Simulation summary

With r²SCAN with HSE06 band edges, we obtain for S vacancy in Mg2GeS4 in Pnma (site 8d at 0.17 0.52 0.25, in the growth that favours it most) (remark: further charges may be stable) a defect formation energy of the +2 charge state for E_F at the valence band edge of -0.80 eV, a defect formation energy of the +1 charge state for E_F at the valence band edge of 0.28 eV and a defect formation energy of the 0 charge state for E_F at the valence band edge of 1.49 eV.
Calculations on a S dopant on a Se site (S_Se) in TeSe in P1, No. 1 (Wyckoff position 1a at (0.5, 0.23, 0.68), chemical potentials most favourable to the defect) with r²SCAN+rVV10 with HSE06 band edges yield a defect formation energy of the +2 charge state for E_F at the valence band edge of 0.49 eV, a defect formation energy of the +1 charge state for E_F at the valence band edge of 0.69 eV and a defect formation energy of the 0 charge state for E_F at the valence band edge of 0.14 eV.
Calculations on Ge on Zr's site in ZrO2 in Pca21 (in the growth that favours it most) with r²SCAN with HSE06 band edges yield a defect formation energy of the +2 charge state for E_F at the valence band edge of -0.25 eV, a defect formation energy of the +1 charge state for E_F at the valence band edge of 0.63 eV, a defect formation energy of the 0 charge state for E_F at the valence band edge of 1.52 eV, a defect formation energy of the -1 charge state for E_F at the valence band edge of 5.58 eV and a defect formation energy of the -2 charge state for E_F at the valence band edge of 9.13 eV.
With r²SCAN with HSE06 band edges, we obtain for an Al dopant on a Si site (Al_Si) in La₄SiO₈ in Pnma, No. 62 (growth conditions most conducive to defect formation) (remark: further charges may be stable) a defect formation energy of the -1 charge state for E_F at the valence band edge of 2.20 eV.
Calculations on a Cl dopant on an O site (Cl_O) in barium aluminum oxide Ba₃Al₄O₉ in P1̄, No. 2 (Wyckoff position 2i (0.04, 0.79, 0.37), at the chemical potential limit that most favours the defect) with r²SCAN with HSE06 band edges (remark: further charges may be stable) yield a defect formation energy of the +1 charge state for E_F at the valence band edge of -2.01 eV and a defect formation energy of the -1 charge state for E_F at the valence band edge of 8.10 eV.
Calculations on a Ge dopant on a Sb site (Ge_Sb) in arsenopyrite-type rhodium diantimonide (4e site, x = 0.16, y = 0.14, z = 0.83, in the growth limit that most favours the defect) with r²SCAN with HSE06 band edges yield a defect formation energy of the 0 charge state for E_F at the valence band edge of 0.44 eV and a defect formation energy of the -1 charge state for E_F at the valence band edge of 0.45 eV.
With r²SCAN with HSE06 band edges, we obtain for interstitial H in Cu2ScGaO4 in P-3m1 (in the growth that favours it most) a defect formation energy of the 0 charge state for E_F at the valence band edge of 1.71 eV and a defect formation energy of the -1 charge state for E_F at the valence band edge of 3.96 eV.
Calculations on S on As's site in PtSi3As2 in P1 (site 1a at 0.94 0.56 0.59, in the growth that favours it most) with r²SCAN with HSE06 band edges (remark: further charges may be stable) yield a defect formation energy of the +1 charge state for E_F at the valence band edge of 0.28 eV and a defect formation energy of the 0 charge state for E_F at the valence band edge of 1.03 eV.